Calculated properties

crystal, symmetry, functional, remark, result
FeMn₂Ta₃, P4/mmm, r²SCAN, -, net moment per formula unit 0.82 μB
Al₃TlTe₅, R32, r²SCAN, -, total magnetic moment 0.00 μB/formula unit
PuNi₂O₆, Pnnm, r²SCAN+U, -, magnetic moment 4.00 μB/formula unit
CaRb₂F₄, I4/mmm, r²SCAN, -, net magnetic moment 0.00 μB per formula unit
Sc2Te, Pnma, r²SCAN+rVV10, -, total magnetic moment per formula unit 0.00 μB
V₂PtTe₃, P2₁/m, r²SCAN+rVV10, -, total spin moment per formula unit 0.00 μB
Ni₉Li₄Si₃, R32, r²SCAN, -, net moment per formula unit 0.00 μB
InSbTe₃, R3m, r²SCAN+rVV10, -, total spin moment 0.00 μB per formula unit
CoRuO₃, R3̄, r²SCAN, doubtful, net magnetic moment 1.0 μB per formula unit
NbB2, I41/amd, r²SCAN, -, magnetic moment per formula unit 0.00 μB
alpha-TeO2, P41212, r²SCAN, -, net magnetic moment 0.00 μB per formula unit
MnPdPtNi, Pmmm, LDA, -, net magnetic moment per f.u. 4.44 μB
SnMnCu₂, Ama2, PBEsol, not the ground state, magnetic moment 2.65 μB/formula unit
C₆Te₂F₁₂, P2₁/c, r²SCAN+rVV10, -, magnetic moment 0.00 μB per formula unit
FeCoPt, P63/mmc, PBEsol+SOC, -, net magnetic moment 4.82 μB per formula unit
LaTiTaO6, P-31c, PBE, -, net magnetic moment per f.u. 0.00 μB
Be₃Nb, P6₃/mmc, r²SCAN, -, total spin moment per formula unit 0.00 μB
PbTi₂C, P6₃/mmc, r²SCAN, -, magnetic moment 0.00 μB/formula unit
Zr₃CTe, Cmcm, r²SCAN, -, net magnetic moment 0.00 μB per formula unit
CeAg2In, P42/mmc, PBEsol, another spin order may be lower, net magnetic moment 1.1 μB per formula unit
Cr₅Co₃O₁₂, R3, PBE, -, magnetic moment 3.0 μB per formula unit
WTaRbO₆, Pnma, r²SCAN, -, magnetic moment 0.00 μB/formula unit
BiAl₂As, I4̄2d, r²SCAN+rVV10, -, total spin moment per formula unit 0.00 μB
Nb2CS2, R-3m, r²SCAN, -, total magnetic moment per formula unit 0.00 μB